When MoRh2Zn (space group P4/mmm, No. 123) is calculated with r2SCAN, the ρλ along the worst axis is 9.08 ×10⁻¹⁶ Ω m². When Cr8GaS16Zn3 (space group R3m, No. 160) is calculated with r2SCAN, the ρλ along the worst axis is 70.0 ×10⁻¹⁶ Ω m² and the spin polarization of the current is 19 %.